DFT results

* SiO2 (space group I-42d), F on O's site: r2SCAN with HSE06 band edges (remark: further charges may be stable) zero-phonon line for hole capture in charge state -1 5.20 eV, reorganization energy for hole capture by the q = -1 defect 3.05 eV, PL peak position for radiative hole capture by the -1 charge state 2.15 eV, free-to-bound emission linewidth at 300 K (hole capture in charge state -1) 1.08 eV
* Mo3NbTa (space group C2/m): r2SCAN Ta 5d contribution to N(E_F) in states per eV per Ta atom 0.45, Nb 4d contribution to N(E_F) in states per eV per Nb atom 0.46, Mo 4d contribution to N(E_F) in states per eV per Mo atom 0.37